Simulation summary

cryolite-type Na3CuF6 by DFT-r2SCAN => mean atoms-in-molecules (AIM) basin volume for Na 8.1 Å3, mean atoms-in-molecules (AIM) basin volume for Cu 7.0 Å3, mean atoms-in-molecules (AIM) basin volume for F 14.7 Å3
ullmannite-type IrSbSe [P213] by DFT-r2SCAN => wavenumber of the most intense infrared band 221 cm^-1, integrated molar absorption coefficient of the strongest IR band 304 km/mol, total infrared absorption intensity 576 km/mol, frequency of the highest polar LO mode 239 cm^-1
Zr6As2O [C2/m], interstitial H by DFT-r2SCAN => E_bind (single H interstitial) 0.72 eV, volume change on inserting one H atom 0.2 Å3, difference in total cell magnetic moment (with minus without one interstitial H atom) 0.00 μ_B
Rb2RuO4 [#62] by DFT-r2SCAN => formation energy relative to the convex hull 0.0 meV per atom, cohesive energy 4.21 eV per atom, D_calc 4.01 g/cm3